{"compound": "MgZn7O8", "space_group": "Cm", "method": "r2SCAN meta-GGA", "average linear coefficient of thermal expansion (CTE) at 100 K [×10⁻⁶ K⁻¹]": -0.5, "average linear coefficient of thermal expansion (CTE) at 200 K [×10⁻⁶ K⁻¹]": 2.3, "average linear coefficient of thermal expansion (CTE) at room temperature [×10⁻⁶ K⁻¹]": 4.0, "average linear coefficient of thermal expansion (CTE) at 400 K [×10⁻⁶ K⁻¹]": 5.0, "average linear coefficient of thermal expansion (CTE) at 500 K [×10⁻⁶ K⁻¹]": 5.5, "average linear coefficient of thermal expansion (CTE) at 700 K [×10⁻⁶ K⁻¹]": 5.9}